PET-OMAD-S (machine-learned potential) run on Zn3Ag in Cmmm finished: unit-cell volume (Z = 2) = 116.4 Å³
r2SCAN+rVV10 run on GeSb2Te4 in Pbam finished: unit-cell volume = 467.9 Å³, number of formula units Z = 2
PBE run on PdIrAl4 in P4/mmm finished: conventional cell volume = 105.2 Å³, number of atoms in the cell = 6, volume per atom = 17.53 Å³
HSE06 run on ZrAgNi4 in F-43m finished: volume of the unit cell = 311.5 Å³, number of formula units Z = 4, volume per atom = 12.98 Å³
PBEsol run on Zr2AsPTeSe in Cm finished: cell volume (Z = 2) = 245.0 Å³
PBEsol run on VNi in P4/nmm finished: unit cell volume = 46.57 Å³, number of formula units Z = 2
PBEsol run on Y2CoSi2 in C2/m finished: volume of the conventional unit cell = 364.7 Å³, number of formula units Z = 4, volume per atom = 18.23 Å³
r2SCAN+D3(BJ)-ATM run on Zn5S2SeTe2 in R3m finished: unit cell volume (hexagonal axes, 30 atoms) = 701.7 Å³